Calculated properties

DFT (r2SCAN) gives a neutral Be vacancy (V_Be) in ZnBe3Se4 (zinc beryllium selenide) (P-43m) (Be-rich) an E_f (unrelaxed) of 3.94 eV.
DFT (r2SCAN) gives a neutral Hf vacancy (V_Hf) in HfZr4N (hafnium zirconium nitride) (C2/c) (Hf-rich) an E_f (unrelaxed) of 3.02 eV.
DFT (r2SCAN) predicts that a neutral Si vacancy (V_Si) in Fe2Al3Si (iron aluminum silicide) (Fd-3m) (Si-rich) has an E_f (unrelaxed) of 1.97 eV and a net magnetic moment change Δμ of 0.0 Bohr magnetons.
r2SCAN+rVV10 predicts that a neutral La vacancy (V_La) in La6ZnSb2 (lanthanum zinc antimonide) (P-62m) (site 3g at 0.76 0 0.5, La-rich) has an E_f (unrelaxed) of 2.01 eV and a net magnetic moment change Δμ of -4.9 Bohr magnetons.
DFT (r2SCAN) gives a neutral Sc vacancy (V_Sc) in Sc2Se2S (C2/m) (site 2d at 0 0.5 0.5, Sc-rich) an E_f (unrelaxed) of 8.07 eV.
r2SCAN+rVV10 gives a neutral F vacancy (V_F) in In(TeO3)F (P21/c) (F-rich) an E_f (unrelaxed) of 5.14 eV and a net magnetic moment change Δμ of 1 Bohr magnetons.
r2SCAN+rVV10 predicts that a neutral La vacancy (V_La) in LaAsTe (Pnma) (La-rich) has an E_f (unrelaxed) of 6.73 eV.
r2SCAN+rVV10 gives a neutral S vacancy (Vac_S) in Rb2CuVS4 (rubidium copper vanadium sulfide) (Fddd) (S-rich) an E_f (unrelaxed) of 3.55 eV and a net magnetic moment change Δμ of 0.0 Bohr magnetons.
DFT (r2SCAN) gives a neutral Al vacancy (V_Al) in Sr3Al4O9 (strontium aluminum oxide) (P-1) (site 2i at 0.43 0.81 0.92, Al-rich) an E_f (unrelaxed) of 13.08 eV and a net magnetic moment change Δμ of 1 Bohr magnetons.
DFT (r2SCAN) predicts that a neutral P vacancy (V_P) in BaAgP3O9 (P212121) (site 4a at 0.11 0.65 0.64, P-rich) has an E_f (unrelaxed) of 15.04 eV and a net magnetic moment change Δμ of 1 Bohr magnetons.
DFT (r2SCAN) gives a neutral Pd vacancy (V_Pd) in Pd5B2 (palladium boride) (C2/c) (site 8f at 0.21 0.07 0.31, Pd-rich) an E_f (unrelaxed) of 1.91 eV and a net magnetic moment change Δμ of 0.0 Bohr magnetons.
DFT (r2SCAN) predicts that a neutral Cl vacancy (V_Cl) in CuGaCl4 (copper gallium chloride) (P-42c) (Cl-rich) has an E_f (unrelaxed) of 3.59 eV and a net magnetic moment change Δμ of 1 Bohr magnetons.
DFT (r2SCAN) predicts that a neutral B vacancy (V_B) in ScCoB4 (scandium cobalt boride) (Pbam) (site 4h at 0.11 0.55 0.5, B-rich) has an E_f (unrelaxed) of 1.82 eV and a net magnetic moment change Δμ of 0.0 Bohr magnetons.
DFT (r2SCAN) gives a neutral N vacancy in Sm4N2S3 (C2/m) (N-rich) an E_f (unrelaxed) of 3.95 eV.
DFT (r2SCAN) predicts that a neutral O vacancy (V_O) in monoclinic silver carbonate (site 4f at 0.29 0.63 0.41, O-rich) has an E_f (unrelaxed) of 4.15 eV and a net magnetic moment change Δμ of 0.0 Bohr magnetons.